Formula  Space group  Theory  Remark  Result
Ag2Sc2TiS6  #162  HSE06 + spin-orbit coupling  -  thermopower S (undoped, T = 600 K) 348 μV K⁻¹; thermopower S (undoped, T = 900 K) 315 μV K⁻¹
Ta2Rh2GaSb  I-42d  r²SCAN + spin-orbit coupling  The undoped crystal's own electrons and holes change the coefficient by 10 μV/K or more up to 10¹⁹ per cm³ at 900 K, and the second set's often at heavier doping and lower temperature too. Those values, of which some even have their sign reversed, hang on the gap, and on giving electrons and holes the same relaxation time. HSE06 gives these bands a gap of 1.27 eV  intrinsic Seebeck coefficient along the a axis at 600 K -436 μV K⁻¹; intrinsic Seebeck coefficient along the a axis at 900 K -375 μV K⁻¹; Seebeck coefficient S_c of the undoped material at 600 K -545 μV K⁻¹; Seebeck coefficient S_c of the undoped material at 900 K -398 μV K⁻¹
Cu2MgSnTe4  #82  HSE06 + spin-orbit coupling  -  intrinsic Seebeck coefficient along the a axis at 300 K -288 μV K⁻¹; intrinsic Seebeck coefficient along the a axis at 600 K -178 μV K⁻¹; intrinsic Seebeck coefficient along the a axis at 900 K -124 μV K⁻¹; Seebeck coefficient S_c of the undoped material at 300 K -156 μV K⁻¹; Seebeck coefficient S_c of the undoped material at 600 K -49 μV K⁻¹; Seebeck coefficient S_c of the undoped material at 900 K 28 μV K⁻¹
YIrGe2  #71  r²SCAN + spin-orbit coupling  The undoped crystal's own electrons and holes change the coefficient by 10 μV/K or more up to 10²¹ per cm³ at 300 K, up to 10²¹ at 600 K and up to 10²¹ at 900 K, and the second set's often at heavier doping and lower temperature too. Those values, of which some even have their sign reversed, hang on the overlap, and on giving electrons and holes the same relaxation time. HSE06 gives these bands no gap  intrinsic Seebeck coefficient along the a axis at 300 K -1 μV K⁻¹; intrinsic Seebeck coefficient along the a axis at 600 K -2 μV K⁻¹; intrinsic Seebeck coefficient along the a axis at 900 K -2 μV K⁻¹; undoped b-axis Seebeck coefficient at 300 K -12 μV K⁻¹; undoped b-axis Seebeck coefficient at 600 K -34 μV K⁻¹; undoped b-axis Seebeck coefficient at 900 K -42 μV K⁻¹
RuSbS  P21/c  HSE06 + spin-orbit coupling  -  S (undoped, highest-σ direction, 900 K) 443 μV K⁻¹; intrinsic Seebeck coefficient along the second most conductive axis at 900 K 548 μV K⁻¹; thermopower S at 900 K (undoped, direction of third-highest electrical conductivity) 177 μV K⁻¹
HgCd2S3  #9  HSE06 + spin-orbit coupling  -  S (undoped, highest-σ direction, 900 K) -520 μV K⁻¹; intrinsic Seebeck coefficient along the second most conductive axis at 900 K -531 μV K⁻¹; thermopower S at 900 K (undoped, direction of third-highest electrical conductivity) -537 μV K⁻¹
Cd2ZnTe2Se  #36  r²SCAN + spin-orbit coupling  -  intrinsic Seebeck coefficient along the a axis at 600 K -658 μV K⁻¹; intrinsic Seebeck coefficient along the a axis at 900 K -471 μV K⁻¹; undoped b-axis Seebeck coefficient at 600 K -750 μV K⁻¹; undoped b-axis Seebeck coefficient at 900 K -497 μV K⁻¹; Seebeck coefficient S_c of the undoped material at 600 K -852 μV K⁻¹; Seebeck coefficient S_c of the undoped material at 900 K -553 μV K⁻¹
NdTeCl  #129  r²SCAN + spin-orbit coupling  The undoped crystal's own electrons and holes change the coefficient by 10 μV/K or more up to 10¹⁸ per cm³ at 600 K and up to 10¹⁹ at 900 K, and the second set's often at heavier doping and lower temperature too. Those values hang on the gap, and on giving electrons and holes the same relaxation time. r2SCAN usually makes a gap too narrow. In the DFT code and without spin-orbit coupling, HSE06 gives these bands a gap of 1.00 eV  thermopower S (undoped, T = 300 K) 43 μV K⁻¹; thermopower S (undoped, T = 600 K) -18 μV K⁻¹; thermopower S (undoped, T = 900 K) -45 μV K⁻¹